Simulation summary

Crystal	Symmetry	System	Functional	net magnetization [μB per atom]
CoAu₂CuIn₂	P3m1	-	r²SCAN	0.3
FePd₄Si₂	R3̄m	-	BLYP	0.4
Co₅Ni₃Mn₂	Amm2	-	GGA-PBEsol	0.7
SrPtAl₄	Pmma	-	r²SCAN	0.0
Sc₂Fe₂CSn₂ (010) surface	C2/m	5.1 Å thick film	r²SCAN	0.5
Mn2Co4SiGe	P4/mmm	+1% biaxial strain in the (001) plane	GGA-PBEsol	1.2
Sr₈Pd₃In₄N₅	Immm	-	r²SCAN	0.0
Pb2FeMoO6	P4/mmm	-	TASK	0.5